Task: estimate the DFT (r2SCAN) result for Cd1 Cu2 S1 Se1 Sn1 Te2 [Cm, No. 8].
Answer: volume of the unit cell 422.3 Å³ and number of formula units Z 2

Q: What does PET-MAD-S 1.6 (machine-learned potential) give for Mo$_2$NbZr [P2/m]?
A: The volume of the unit cell is 70.83 Å³ and the number of atoms in the cell is 4.